Calculated properties

Sc4RhCu2Pb [R-3m] was studied in PET-OMat-S (machine-learned potential), where its K<sub>0</sub> equals 83 GPa.